## intermetallic Ca2Pt3Ga in R-3m
DFT-r2SCAN results
5d orbital population per Pt atom (occupied states): 9.2
platinum 5d band centre (filled states only, Fermi level at zero): -3.41 eV
4s orbital population per Ga atom (occupied states): 1.4
gallium 4s band centre (filled states only, Fermi level at zero): -7.04 eV
4p orbital population per Ga atom (occupied states): 2.6
gallium 4p band centre (filled states only, Fermi level at zero): -3.63 eV

## francium gold plutonium selenide (FrAuPuSe3) in Cmcm
DFT-HSE06 results
computed minimum direct band gap: 0.90 eV

## I-42d CuBSe2(101) on P-4m2 InGaP2(112) [zincblende (110)]
r2SCAN+rVV10 with HSE06 band edges results
valence band discontinuity ΔE_v (positive if higher in the film): 0.22 eV
conduction band discontinuity ΔE_c (positive if higher in the film): 0.79 eV

## alpha′-Ga2S3 in Cc
GW (G0W0@r2SCAN) results
computed minimum direct band gap: 3.37 eV
spectral weight of the quasiparticle peak at the VBM: 0.77
quasiparticle renormalization factor Z at the CBM: 0.80
computed band gap with SOC: 3.37 eV
computed direct band gap with SOC: 3.37 eV
measured: optical gap = 3.44 eV (α, monoclinic), band gap = 3.2 eV

## copper germanide (Cu7Ge) in Fm-3m
LDA (VWN) results
remark: doubtful
density of electronic states g(E) within roughly 0.4 eV on either side of the Fermi level: 0.312 states/eV per atom

## Na5PS4F2 in Amm2
DFT-r2SCAN results
formation energy relative to the convex hull: 38 meV per atom
cohesive energy: 3.51 eV per atom
density: 2.18 g cm⁻³

## NbSb3O8 in Pc, for T = 300 K
DFT-r2SCAN results
cubic anharmonic force as a percentage of the harmonic force at classical thermal displacements: 14
percentage of the inverse lifetime of heat-carrying phonons due to four-phonon collisions: 13
percentage contribution of tunneling to thermal conductivity: 19

## SrCa5Te6 in C2/m
r2SCAN and r2SCAN+rVV10 results
maximum polar-mode LO frequency ω_LO: 224 cm-1

## hafnium tantalum germanide (HfTaGe) in P4/nmm
r2SCAN+SOC results
density of electronic states g(E) within roughly 0.2 eV on either side of the Fermi level: 0.368 states/eV per atom

## Y8C3OS3 in R-3m
DFT-r2SCAN results
computed band gap: 0.00 eV

## rhombohedral Cr2S3
DFT-r2SCAN results
shear modulus of elasticity: 55.6 GPa
Young's modulus E: 133 GPa
lateral contraction ratio ν: 0.20
density: 3.86 g cm⁻³
K: 73.1 GPa
A^U: 0.15
measured: density = 3.77 g/cm³ (rhombohedral)

## intermetallic ScIrCoAl in F-43m
PET-OMat-S (machine-learned potential) results
lowest q = 0 optical phonon frequency ν_opt (minus sign if imaginary): 177.3 cm-1